Computed values

1. trigonal RhCaKCl6 [P-31c]: r2SCAN+rVV10 conduction-band density-of-states effective mass 23 m_e, 300 K effective density of conduction-band states N_C 2.7e+21 cm⁻³, ΔE to next CB 0.00 eV, hole effective mass 7.3 m_e, hole density-of-states effective mass 17 m_e, VB effective density of states at room temperature 1.7e+21 cm⁻³
2. cubic AlRuCoFe [F-43m]: r²SCAN magnetization M 1.18 μB per atom